Li2BeSi in F-43m by DFT (r2SCAN) → unit cell volume 187.1 Å³, number of formula units Z 4
NaSn(HPO₄)F in P2₁/c, no. 14 by r2SCAN+rVV10 → unit-cell volume 457.9 Å³, number of formula units Z 4, volume per atom 12.72 Å³
alpha-WO₃ in P4/ncc, no. 130 by PET-OMAD-S (machine-learned potential) → unit-cell volume 218.6 Å³, number of atoms in the cell 16
Al₃Si₁₀P₃ in Pmm2, no. 25 by r2SCAN+rVV10 → volume of the conventional unit cell (Z = 1) 324.5 Å³